Simulation summary

r2SCAN+rVV10 predicts that CsCl-type ScAl has a ΔH_f of -0.48 eV atom⁻¹. PBEsol predicts that Hf2Mn4Al3 (P-3m1) (ferromagnetic order) has a ΔH_f of -0.26 eV atom⁻¹. r2SCAN predicts that CdInO(BO3) (Pnma) has a ΔH_f of -1.99 eV atom⁻¹. HSE06 predicts that Ba2CaSnTe4 (P2/m) has a ΔH_f of -1.51 eV atom⁻¹. r2SCAN+rVV10 gives La3Pd3Bi4 (I-43d) a ΔH_f of -0.97 eV atom⁻¹. MS0 predicts that Zr3TiN4H4 (I4mm) (remark: doubtful: it includes the strain energy of another functional's geometry) has a ΔH_f of -0.99 eV atom⁻¹. rSCAN predicts that Mg3BN3 (P4/mmm) (starting from the P4/mmm structure) has a ΔH_f of -1.05 eV atom⁻¹. r2SCAN+rVV10 predicts that AlSbO3 (R-3) has a ΔH_f of -2.41 eV atom⁻¹. PBEsol gives In2GaPSb2 (P3m1) a ΔH_f of -0.10 eV atom⁻¹. r2SCAN+D3(BJ) gives Lu2TiNbGe2 (P-4m2) a ΔH_f of -0.77 eV atom⁻¹. SCAN predicts that ordered InBr0.8I0.2 (C2/m) (remark: doubtful: it includes the strain energy of another functional's geometry) has a ΔH_f of -0.75 eV atom⁻¹. WC predicts that BaSrMg2O8 (C2) (periodic 1/1 multilayer) (remark: doubtful: it includes the strain energy of another functional's geometry) has a ΔH_f of -1.68 eV atom⁻¹. r2SCAN+U gives FeScIrO6 (P-31c) a ΔH_f of -1.83 eV atom⁻¹. AM05 gives Cd3Hg2S4Te (R3m) a ΔH_f of -0.42 eV atom⁻¹. r2SCAN predicts that Ba4Pt3 (I-43d) has a ΔH_f of -0.81 eV atom⁻¹. PET-MAD-S 1.6 (machine-learned potential) predicts that AgLa2Y (I-4m2) has a ΔH_f of 0.01 eV atom⁻¹. HSE06 predicts that BaH2 (Pnma) has a ΔH_f of -0.58 eV atom⁻¹. Measurements on it find a formation enthalpy of -40.9 kcal/mol (distorted PbCl2 type). r2SCAN+U predicts that NiFeCrO4 (P21) has a ΔH_f of -1.75 eV atom⁻¹. r2SCAN predicts that PdCu3Zn4 (I4/mmm) has a ΔH_f of -0.22 eV atom⁻¹. r2SCAN gives LiSrGe2 (Pnma) a ΔH_f of -0.61 eV atom⁻¹. HSE06+D3(BJ) gives Hf3SSeTe4 (P3m1) (remark: doubtful: it includes the strain energy of another functional's geometry) a ΔH_f of -1.19 eV atom⁻¹. r2SCAN+D4 gives inverse Heusler Fe2CoGa a ΔH_f of -0.13 eV atom⁻¹. r2SCAN+rVV10 gives La4SiTe2Se (P2/m) a ΔH_f of -1.76 eV atom⁻¹. r2SCAN gives W9C (Pmn21) a ΔH_f of 0.03 eV atom⁻¹.